Computed values

We ran r2SCAN on Cs3AcSb2O8 (P-3m1) and found that its energy above the convex hull is 48 meV atom⁻¹, its cohesive energy is 4.43 eV atom⁻¹, its mass per unit volume is 5.32 g/cm³ and its formation energy with SOC is -2.038 eV atom⁻¹.
When tetragonal Sr2CuO5C (#87) is calculated with r2SCAN, the energy above the convex hull is 23 meV atom⁻¹, the cohesive energy is 5.46 eV atom⁻¹ and the mass per unit volume is 4.81 g/cm³.
When SrMn2As2 (I4/mmm) is calculated with r2SCAN, the energy above the convex hull is 0.0 meV atom⁻¹, the cohesive energy is 3.72 eV atom⁻¹ and the mass per unit volume is 5.28 g/cm³.
When Bi2ZnTiO6 (P4mm) is calculated with r2SCAN+rVV10, the energy above the convex hull is 69 meV atom⁻¹, the cohesive energy is 4.86 eV atom⁻¹, the mass per unit volume is 7.82 g/cm³ and the formation energy with SOC is -1.895 eV atom⁻¹.
We ran r2SCAN+rVV10 on orthorhombic rubidium neptunium chloride RbNp2Cl7 (#65) and found that its energy above the convex hull is 92 meV atom⁻¹, its cohesive energy is 4.40 eV atom⁻¹, its mass per unit volume is 4.11 g/cm³ and its formation energy with SOC is -2.328 eV atom⁻¹.
When monoclinic cesium rubidium tin selenide CsRbSnSe3 (#12) is calculated with r2SCAN+rVV10, the energy above the convex hull is 0.0 meV atom⁻¹, the cohesive energy is 3.29 eV atom⁻¹, the mass per unit volume is 4.24 g/cm³ and the formation energy with SOC is -1.088 eV atom⁻¹.
We ran r2SCAN+U+rVV10 on triclinic rubidium iron bromide Rb2FeBr4 (#2) and found that its energy above the convex hull is 11 meV atom⁻¹ and its mass per unit volume is 3.75 g/cm³.
When hexagonal LuHS (#187) is calculated with r2SCAN, the energy above the convex hull is 0.0 meV atom⁻¹, the cohesive energy is 4.91 eV atom⁻¹ and the mass per unit volume is 8.23 g/cm³.
We ran r2SCAN on monoclinic copper tin fluoride Cu2SnF8 (#12) and found that its energy above the convex hull is 49 meV atom⁻¹, its cohesive energy is 3.82 eV atom⁻¹, its mass per unit volume is 4.83 g/cm³ and its formation energy with SOC is -2.177 eV atom⁻¹.
When orthorhombic yttrium ruthenium oxide Y3RuO7 (#38) is calculated with r2SCAN, the energy above the convex hull is 0.0 meV atom⁻¹, the cohesive energy is 6.55 eV atom⁻¹ and the mass per unit volume is 5.68 g/cm³.
When triclinic HgRb2B9Se9 (#2) is calculated with r2SCAN, the energy above the convex hull is 0.0 meV atom⁻¹, the cohesive energy is 4.35 eV atom⁻¹, the mass per unit volume is 3.81 g/cm³ and the formation energy with SOC is -0.518 eV atom⁻¹.
We ran r2SCAN+rVV10 on tetragonal ReCs2Br2Cl4 (#139) and found that its energy above the convex hull is 2 meV atom⁻¹, its cohesive energy is 3.54 eV atom⁻¹, its mass per unit volume is 4.53 g/cm³ and its formation energy with SOC is -1.560 eV atom⁻¹.